compound, symmetry, case, theory, CBM effective mass [m0]
CaSnSeO6, P312, -, TASK, 0.67
Li2ThBi2, "P-3m1, #164", at a pressure of 3 GPa, DFT-PBEsol, 0.28
TlBaBr3, "Cmcm, #63", -, r²SCAN+rVV10, 0.61
K2CdP2O7, "C2/c, #15", -, DFT-r2SCAN, 0.53